First-principles data

hexagonal WPdGe in P$\bar{6}$2m was studied in SevenNet-0 (machine-learned potential), where its unit cell volume (9 atoms) equals 137.0 Å³.

ZnGeN2 in R3m was studied in AM05, where its unit cell volume (hexagonal axes, Z = 3) equals 139.9 Å³ and its volume per atom equals 11.66 Å³.

monoclinic Ca$_{4}$Au$_{2}$AsP in P2/m was studied in PET-OMat-S (machine-learned potential), where its unit cell volume (8 atoms) equals 222.9 Å³ and its volume per atom equals 27.87 Å³.

Within PET-OMat-S (machine-learned potential), VRh in P4/mmm is found to have a unit cell volume of 27.40 Å³ and a number of formula units Z of 1.

Within HISS, MgZrIrNi in F-43m is found to have a unit cell volume of 249.2 Å³ and a number of atoms in the cell of 16.

orthorhombic MgZn$_{3}$O$_{2}$S$_{2}$ in Pmm2 was studied in HSE06, where its unit cell volume equals 108.5 Å³ and its number of formula units Z equals 1.

Within PBE, rhombohedral Ho$_{2}$Ni$_{17}$C$_{3}$ in R$\bar{3}$m is found to have a unit cell volume (hexagonal axes) of 768.2 Å³ and a number of atoms in the cell of 66.

Within MACE-MPA-0+D3(BJ) (machine-learned potential), TiSiO4 in C2 is found to have a unit cell volume (24 atoms) of 440.6 Å³.

Within r2SCAN, triclinic Ag$_{4}$InGa$_{2}$ in P1 is found to have a unit cell volume (Z = 2) of 255.6 Å³.

cubic MgS in F$\bar{4}$3m was studied in r2SCAN+rVV10, where its unit cell volume equals 180.0 Å³ and its number of atoms in the cell equals 8.

orthorhombic La$_{4}$NiGa$_{3}$ in Pmm2 was studied in r2SCAN, where its unit cell volume equals 211.6 Å³ and its number of formula units Z equals 1.

CaPd6As4 in P-6m2 was studied in r2SCAN, where its unit cell volume equals 185.9 Å³, its number of formula units Z equals 1 and its volume per atom equals 16.90 Å³.

Within HSE06, LiTi2IO6 in R3 is found to have a unit cell volume (hexagonal axes, Z = 3) of 333.8 Å³.

monoclinic NbTaGa$_{6}$ in C2/m was studied in PBEsol, where its unit cell volume equals 248.7 Å³, its number of formula units Z equals 2 and its volume per atom equals 15.55 Å³.

Within r2SCAN+rVV10, trigonal SnNb$_{2}$Se$_{4}$ in P$\bar{3}$m1 is found to have a unit cell volume of 154.9 Å³, a number of atoms in the cell of 7 and a volume per atom of 22.13 Å³.

Within r2SCAN+D3(BJ), orthorhombic InAlS$_{3}$ in Cmc2$_{1}$ is found to have a unit cell volume of 443.8 Å³ and a number of formula units Z of 4.

Within r2SCAN+SOC, tetragonal Sc$_{8}$AsP$_{3}$Sb$_{4}$ in I4/mmm is found to have a unit cell volume of 717.6 Å³, a number of formula units Z of 2 and a volume per atom of 22.43 Å³.

Within r2SCAN, Cr3Ir4MoO20 in P1 is found to have a unit cell volume (Z = 1) of 290.9 Å³ and a volume per atom of 10.39 Å³.

Within PET-OMat-S (machine-learned potential), orthorhombic HfSnO$_{4}$ in P2$_{1}$2$_{1}$2 is found to have a unit cell volume of 148.7 Å³ and a number of atoms in the cell of 12.

ilmenite-type AgSbO$_{3}$ was studied in optB86b-vdW, where its unit cell volume (hexagonal axes) equals 418.8 Å³ and its number of formula units Z equals 6.

Within r2SCAN, cubic CaPtTe in F$\bar{4}$3m is found to have a unit cell volume (Z = 4) of 292.2 Å³.

cubic Ba$_{2}$OsInO$_{6}$ in Fm$\bar{3}$m was studied in MACE-MPA-0 (machine-learned potential) (remark: not the ground state), where its unit cell volume equals 582.0 Å³, its number of atoms in the cell equals 40 and its volume per atom equals 14.55 Å³.

tetragonal SrCaTi$_{2}$O$_{6}$ in I$\bar{4}$2m was studied in rigid-ion Morse (force field), where its unit cell volume equals 234.1 Å³, its number of formula units Z equals 2 and its volume per atom equals 11.70 Å³.

Within LDA, cubic PbNbO$_{3}$ in Pm$\bar{3}$m is found to have a unit cell volume of 64.89 Å³ and a number of atoms in the cell of 5.

trigonal TlGaPAs in P3m1 was studied in MACE-MPA-0 (machine-learned potential), where its unit cell volume (4 atoms) equals 103.1 Å³.

trigonal ScGe$_{2}$SbS$_{5}$ in P3m1 was studied in LDA, where its unit cell volume (Z = 1) equals 183.3 Å³.

SrAg2Ga in R-3m was studied in HSE06, where its unit cell volume (hexagonal axes) equals 300.8 Å³ and its number of formula units Z equals 3.

Li2NiAl8 in P4/mmm was studied in r2SCAN, where its unit cell volume (11 atoms) equals 172.0 Å³.

Within HSE06, rhombohedral FeF$_{3}$ in R$\bar{3}$ is found to have a unit cell volume (hexagonal axes) of 389.3 Å³ and a number of atoms in the cell of 24.

Pb4C3Ge in P-43m was studied in MACE-MPA-0 (machine-learned potential), where its unit cell volume (8 atoms) equals 176.9 Å³.

orthorhombic K$_{2}$MgS$_{2}$ in Ibam was studied in HSE06, where its unit cell volume equals 556.4 Å³, its number of atoms in the cell equals 20 and its volume per atom equals 27.82 Å³.

tetragonal LiPb$_{2}$NbO$_{5}$ in P4mm was studied in vdW-DF-cx, where its unit cell volume (Z = 1) equals 133.7 Å³.